With DFT-r2SCAN, we obtain for Al9Si2O16(BO3) (Cm) a B–O nearest-neighbor distance of 1.36 Å, a Si–O nearest-neighbor distance of 1.58 Å and an Al–O nearest-neighbor distance of 1.72 Å.
Calculations on EuBi₂O₄Br (P4/mmm, tetragonal) with DFT-r2SCAN yield a Bi–O nearest-neighbor distance of 2.24 Å, a Eu–O nearest-neighbor distance of 2.42 Å and a Bi–Br nearest-neighbor distance of 3.49 Å.
With DFT-r2SCAN, we obtain for SrNi4In6 (I-42m) a Ni–Ni nearest-neighbor distance of 2.53 Å, a Ni–In nearest-neighbor distance of 2.58 Å and a Sr–In nearest-neighbor distance of 3.30 Å.
With r2SCAN+rVV10, we obtain for Tl₃USe₄ (thallium uranium selenide) (P2/c, monoclinic) a U–Se nearest-neighbor distance of 2.69 Å and a Tl–Se nearest-neighbor distance of 3.14 Å.
With DFT-r2SCAN, we obtain for Y2NbFeSi2 (P-4m2) a Fe–Si nearest-neighbor distance of 2.60 Å, a Nb–Si nearest-neighbor distance of 2.60 Å and an Y–Si nearest-neighbor distance of 2.95 Å.
With DFT-r2SCAN, we obtain for intermetallic Ca₃Pd₃Cu₂ (Cmcm, orthorhombic) a Pd–Cu nearest-neighbor distance of 2.51 Å, a Ca–Cu nearest-neighbor distance of 3.01 Å and a Ca–Pd nearest-neighbor distance of 3.01 Å.
With r2SCAN+rVV10, we obtain for Zn₂GaTe₄ (zinc gallium telluride) (I4̄2m, tetragonal) a Zn–Te nearest-neighbor distance of 2.62 Å and a Ga–Te nearest-neighbor distance of 2.63 Å.
With DFT-r2SCAN, we obtain for Y2Au3Al4Ge (P-4m2) an Au–Al nearest-neighbor distance of 2.42 Å, an Al–Ge nearest-neighbor distance of 2.58 Å and an Y–Al nearest-neighbor distance of 3.25 Å.
With DFT-r2SCAN, we obtain for intermetallic VCoIrZn (F4̄3m, cubic) a Co–Zn nearest-neighbor distance of 2.55 Å, a V–Co nearest-neighbor distance of 2.55 Å and a V–Ir nearest-neighbor distance of 2.55 Å.
Calculations on ZrMoN₂ (zirconium molybdenum nitride) (Pnma, orthorhombic) with DFT-r2SCAN yield a Mo–N nearest-neighbor distance of 2.12 Å and a Zr–N nearest-neighbor distance of 2.27 Å.
Calculations on intermetallic TaRhGa (P6₃/mmc, hexagonal) with DFT-r2SCAN yield a Rh–Ga nearest-neighbor distance of 2.56 Å and a Ta–Ta nearest-neighbor distance of 2.66 Å.
Calculations on CsTlSnSe3 (C2/m) with r2SCAN+rVV10 yield a Sn–Se nearest-neighbor distance of 2.47 Å, a Tl–Se nearest-neighbor distance of 3.08 Å and a Cs–Se nearest-neighbor distance of 3.58 Å.
Calculations on intermetallic La₂IrCu₃Sn₄ (P4̄m2, tetragonal) with DFT-r2SCAN yield a Cu–Sn nearest-neighbor distance of 2.55 Å, an Ir–Sn nearest-neighbor distance of 2.64 Å and a La–Ir nearest-neighbor distance of 3.39 Å.
With DFT-r2SCAN, we obtain for NaPmCr2O8 (I-4m2) a Cr–O nearest-neighbor distance of 1.64 Å, a Pm–O nearest-neighbor distance of 2.39 Å and a Na–O nearest-neighbor distance of 2.41 Å.
With r2SCAN+rVV10, we obtain for KSrNpBr₆ (potassium strontium neptunium bromide) (P3̄1c, trigonal) a Np–Br nearest-neighbor distance of 2.90 Å, a Sr–Br nearest-neighbor distance of 3.03 Å and a K–Br nearest-neighbor distance of 3.25 Å.
With DFT-r2SCAN, we obtain for intermetallic Mg₅In₂Sn (I4/mmm, tetragonal) a Mg–In nearest-neighbor distance of 3.12 Å, a Mg–Mg nearest-neighbor distance of 3.16 Å and a Mg–Sn nearest-neighbor distance of 3.16 Å.